{"formula": "LaMgPd4Ga2", "sg": "#166", "xc": "r2SCAN", "remark": "metallic, and in good metals electrons carry most of the heat", "bulk over shear modulus": 3.62, "longitudinal sound speed [km/s]": 4.17, "transverse sound speed [km/s]": 1.87, "mean sound speed [km/s]": 2.11, "Debye temperature [K]": 241, "minimum lattice thermal conductivity [W/(m K)]": 0.65}
{"formula": "CaMg11Zn", "sg": "#12", "xc": "r2SCAN", "remark": "metallic, and in good metals electrons carry most of the heat", "bulk over shear modulus": 1.51, "longitudinal sound speed [km/s]": 5.96, "transverse sound speed [km/s]": 3.53, "mean sound speed [km/s]": 3.91, "Debye temperature [K]": 408, "minimum lattice thermal conductivity [W/(m K)]": 0.89}